Simulation summary

rVV10 gives a two-dimensional structure of Zr2TiS6 in C2/m (1 layer thick) a cleaving energy of 0.38 J/m^2.

PET-MAD-S 1.6+D3(BJ) (machine-learned potential) gives a two-dimensional structure of ZnAs2F12 in P-1 (2L) a cleaving energy of 0.24 J/m^2.

r2SCAN+D3(BJ) gives a two-dimensional structure of AsS2 in C2 (1 layer thick) a cleaving energy of 0.29 J/m^2.

rVV10 predicts that a sheet of NiTe in R3m (1 layer) has a cleaving energy of 0.63 J/m^2.

PET-OMAD-S+D3(BJ) (machine-learned potential) predicts that a two-dimensional structure of ScSbSe3 in P2_1/m (1 layer thick) has a cleaving energy of 0.55 J/m^2.

r2SCAN+D3(BJ) predicts that a two-dimensional structure of Hf2TiSe2Te4 in C2/m (2L) has a cleaving energy of 0.35 J/m^2.

SevenNet-l3i5+D3(BJ) (machine-learned potential) gives a two-dimensional structure of Y2CI2 in P-3m1 (3L) a cleaving energy of 0.33 J/m^2.

rVV10 gives a two-dimensional structure of InSbSSe2 in P3m1 (1 layer thick) a cleaving energy of 0.39 J/m^2.

PET-OMAD-S+D3(BJ) (machine-learned potential) predicts that a two-dimensional structure of In2Ga4Te5Se in Cm (2L) has a cleaving energy of 0.52 J/m^2.

HSE06+D3 predicts that a sheet of ZrTeS4 in P2/m (3 layers) has a cleaving energy of 0.25 J/m^2.

HSE06+D3 gives a sheet of CdPSe2S in C2/m (2 layers) a cleaving energy of 0.21 J/m^2.

rVV10 predicts that a two-dimensional structure of Tl2HfSe3 in P2_1/m (2L) has a cleaving energy of 0.60 J/m^2.

r2SCAN+D3(BJ) predicts that a two-dimensional structure of ThSe2Cl2 in C2/m (2L) has a cleaving energy of 0.24 J/m^2.

MACE-MPA-0+D3(BJ) (machine-learned potential) gives a two-dimensional structure of In2Sb4Te9 in Cm (1 layer thick) a cleaving energy of 0.48 J/m^2.

LDA predicts that a two-dimensional structure of GeSeTe in Pmm2 (5L) has a cleaving energy of 0.34 J/m^2.

LDA gives a sheet of TeSe2 in R-3m (2 layers) a cleaving energy of 0.26 J/m^2.

r2SCAN+D3(BJ) gives a two-dimensional structure of silver tetrachloroaurate in C2/c (1 layer thick) a cleaving energy of 0.24 J/m^2.

r2SCAN+D3(BJ) gives a two-dimensional structure of Hf2TiS2Se4 in C2/m (1 layer thick) a cleaving energy of 0.36 J/m^2.

PET-OMat-S+D3(BJ) (machine-learned potential) predicts that a two-dimensional structure of Sr2SeBr2 in R-3m (3L) has a cleaving energy of 0.19 J/m^2.

PET-MAD-S 1.6+D3(BJ) (machine-learned potential) gives a two-dimensional structure of CdAt2 in R-3m (1 layer thick) a cleaving energy of 0.27 J/m^2.

rVV10 predicts that a sheet of WMo4S4Se6 in Cm (2 layers) has a cleaving energy of 0.47 J/m^2.

r2SCAN+D3(BJ) predicts that a two-dimensional structure of TiSnPtS6 in R3 (3L) has a cleaving energy of 0.36 J/m^2.

r2SCAN+rVV10 predicts that a sheet of PbSnSSe in Pm (2 layers) has a cleaving energy of 0.68 J/m^2.

rVV10 gives a sheet of AlCl3 in R-3 (1 layer) a cleaving energy of 0.24 J/m^2.

r2SCAN+D3(BJ) gives a sheet of HfTiVSe6 in Cm (2 layers) a cleaving energy of 0.42 J/m^2.

r2SCAN+D3(BJ) predicts that a sheet of Ta2CSb2 in R-3m (1 layer) (remark: doubtful) has a cleaving energy of 0.47 J/m^2.

r2SCAN+D3(BJ) predicts that a two-dimensional structure of AsSeCl in P3m1 (1 layer thick) has a cleaving energy of 0.31 J/m^2.

PET-OMat-S+D3(BJ) (machine-learned potential) gives a two-dimensional structure of 2H-tin disulfide in P-3m1 (3L) a cleaving energy of 0.33 J/m^2.

r2SCAN+D3(BJ) predicts that a two-dimensional structure of TeAsCl in P3m1 (1 layer thick) has a cleaving energy of 0.39 J/m^2.

rVV10 predicts that a two-dimensional structure of Ta2W3S10 in Cm (1 layer thick) has a cleaving energy of 0.48 J/m^2.

rVV10 predicts that a sheet of TaCoTe2 in P21/c (2 layers) has a cleaving energy of 0.49 J/m^2.

rVV10 gives a two-dimensional structure of TiNiSnS3 in P2_1/m (1 layer thick) a cleaving energy of 0.75 J/m^2.